Sr4Pd2Al3 (C2/m, monoclinic) | r²SCAN | elastic constant (C44) 20.5 GPa | elastic constant (C55) 18.7 GPa | elastic constant (C66) 25.4 GPa | elastic constant (C15) -2.5 GPa | elastic constant (C25) -4.1 GPa | elastic constant (C35) 7.0 GPa
RbSm(CO3)2 (C2/c, monoclinic) | r²SCAN | elastic constant (C44) 14.2 GPa | elastic constant (C55) 23.2 GPa | elastic constant (C66) 69.3 GPa | elastic constant (C15) 5.6 GPa | elastic constant (C25) -4.1 GPa | elastic constant (C35) 7.6 GPa
HfAsTe (Immm, orthorhombic) | r²SCAN | elastic constant (C44) 65.6 GPa | elastic constant (C55) 91.7 GPa | elastic constant (C66) 52.8 GPa
BaAg3Ge (I4mm, tetragonal) | r²SCAN | elastic constant (C11) 105 GPa | elastic constant (C12) 21.1 GPa | elastic constant (C13) 46.6 GPa | elastic constant (C33) 83.7 GPa | elastic constant (C44) 16.6 GPa | elastic constant (C66) 6.9 GPa